{"formula": "USiSe", "sg": "#139", "xc": "DFT (r2SCAN)", "interband ε2 at 0.5 eV": 38, "interband ε2 at 0.75 eV": 16, "interband ε2 at 1 eV": 13, "interband ε2 at 1.25 eV": 12, "interband ε2 at 1.5 eV": 13, "interband ε2 at 2 eV": 12}
{"formula": "Pd4Cu3Sb", "sg": "#51", "xc": "DFT (r2SCAN)", "interband ε2 at 3 eV": 10, "interband ε2 at 5 eV": 5.5}
{"formula": "NdAuSn", "sg": "#186", "xc": "DFT (r2SCAN)", "interband ε2 at 3 eV": 14, "interband ε2 at 5 eV": 7.6}
{"formula": "CrCoRuGa", "sg": "#216", "xc": "DFT (r2SCAN)", "interband ε2 at 0.5 eV": 28, "interband ε2 at 0.75 eV": 37, "interband ε2 at 1 eV": 42, "interband ε2 at 1.25 eV": 40, "interband ε2 at 1.5 eV": 41, "interband ε2 at 2 eV": 32}
{"formula": "Ti8NiPd3", "sg": "#123", "xc": "DFT (r2SCAN)", "interband ε2 at 3 eV": 12, "interband ε2 at 5 eV": 11}
{"formula": "HfZr3Cu2", "sg": "P4/mmm", "xc": "DFT (r2SCAN)", "interband ε2 at 0.5 eV": 85, "interband ε2 at 0.75 eV": 54, "interband ε2 at 1 eV": 42, "interband ε2 at 1.25 eV": 34, "interband ε2 at 1.5 eV": 28, "interband ε2 at 2 eV": 19}
{"formula": "La2IrPd3Si4", "sg": "#115", "xc": "DFT (r2SCAN)", "interband ε2 at 0.5 eV": 64, "interband ε2 at 0.75 eV": 50, "interband ε2 at 1 eV": 25, "interband ε2 at 1.25 eV": 20, "interband ε2 at 1.5 eV": 19, "interband ε2 at 2 eV": 14}
{"formula": "YSc2S", "sg": "#160", "xc": "DFT (r2SCAN)", "interband ε2 at 0.5 eV": 60, "interband ε2 at 0.75 eV": 40, "interband ε2 at 1 eV": 24, "interband ε2 at 1.25 eV": 23, "interband ε2 at 1.5 eV": 22, "interband ε2 at 2 eV": 15}
{"formula": "Sc3PtSn3", "sg": "#12", "xc": "DFT (r2SCAN)", "interband ε2 at 0.5 eV": 66, "interband ε2 at 0.75 eV": 49, "interband ε2 at 1 eV": 22, "interband ε2 at 1.25 eV": 20, "interband ε2 at 1.5 eV": 19, "interband ε2 at 2 eV": 17}
{"formula": "NiRh4ZnAl2", "sg": "P4/mmm", "xc": "DFT (r2SCAN)", "interband ε2 at 3 eV": 13, "interband ε2 at 5 eV": 4.7}
{"formula": "Ca2Ir4CuGe3", "sg": "#115", "xc": "DFT (r2SCAN)", "interband ε2 at 0.5 eV": 51, "interband ε2 at 0.75 eV": 52, "interband ε2 at 1 eV": 29, "interband ε2 at 1.25 eV": 28, "interband ε2 at 1.5 eV": 28, "interband ε2 at 2 eV": 22}
{"formula": "SrLaAgGe", "sg": "F-43m", "xc": "DFT (r2SCAN)", "interband ε2 at 3 eV": 7.3, "interband ε2 at 5 eV": 4.6}
{"formula": "YScNi2Si4", "sg": "Amm2", "xc": "DFT (r2SCAN)", "interband ε2 at 3 eV": 14, "interband ε2 at 5 eV": 9.8}
{"formula": "Y2RuPdAl4", "sg": "#38", "xc": "DFT (r2SCAN)", "interband ε2 at 0.5 eV": 63, "interband ε2 at 0.75 eV": 43, "interband ε2 at 1 eV": 27, "interband ε2 at 1.25 eV": 24, "interband ε2 at 1.5 eV": 20, "interband ε2 at 2 eV": 15}
{"formula": "In3GaBi", "sg": "#11", "xc": "r2SCAN+rVV10", "interband ε2 at 0.5 eV": 133, "interband ε2 at 0.75 eV": 103, "interband ε2 at 1 eV": 84, "interband ε2 at 1.25 eV": 73, "interband ε2 at 1.5 eV": 56, "interband ε2 at 2 eV": 36}
{"formula": "NiCuZnAl", "sg": "#99", "xc": "DFT (r2SCAN)", "interband ε2 at 0.5 eV": 31, "interband ε2 at 0.75 eV": 30, "interband ε2 at 1 eV": 18, "interband ε2 at 1.25 eV": 6.9, "interband ε2 at 1.5 eV": 4.7, "interband ε2 at 2 eV": 7.0}
{"formula": "Y3Ir2In", "sg": "#123", "xc": "DFT (r2SCAN)", "interband ε2 at 0.5 eV": 54, "interband ε2 at 0.75 eV": 41, "interband ε2 at 1 eV": 32, "interband ε2 at 1.25 eV": 21, "interband ε2 at 1.5 eV": 16, "interband ε2 at 2 eV": 13}
{"formula": "MgCoRuGe", "sg": "F-43m", "xc": "DFT (r2SCAN)", "interband ε2 at 0.5 eV": 21, "interband ε2 at 0.75 eV": 27, "interband ε2 at 1 eV": 20, "interband ε2 at 1.25 eV": 24, "interband ε2 at 1.5 eV": 25, "interband ε2 at 2 eV": 18}
{"formula": "Ti2N2S", "sg": "#194", "xc": "DFT (r2SCAN)", "interband ε2 at 3 eV": 14, "interband ε2 at 5 eV": 9.3}
{"formula": "YAgAu3", "sg": "#11", "xc": "DFT (r2SCAN)", "interband ε2 at 3 eV": 7.8, "interband ε2 at 5 eV": 7.3}
{"formula": "BaZr4Te8", "sg": "#166", "xc": "r2SCAN+rVV10", "interband ε2 at 3 eV": 3.9, "interband ε2 at 5 eV": 9.8}
{"formula": "LaYPd4", "sg": "#63", "xc": "DFT (r2SCAN)", "interband ε2 at 3 eV": 14, "interband ε2 at 5 eV": 8.8}
{"formula": "FeRh4PdGa2", "sg": "#123", "xc": "DFT (r2SCAN)", "interband ε2 at 0.5 eV": 17, "interband ε2 at 0.75 eV": 21, "interband ε2 at 1 eV": 33, "interband ε2 at 1.25 eV": 38, "interband ε2 at 1.5 eV": 37, "interband ε2 at 2 eV": 28}
{"formula": "W2Rh3Ir3", "sg": "Pm", "xc": "DFT (r2SCAN)", "interband ε2 at 3 eV": 40, "interband ε2 at 5 eV": 11}